formula; space group; method; unit cell volume [Å³]; number of formula units Z
Sn8Se7Te; C2/m; r²SCAN; 892.0; 2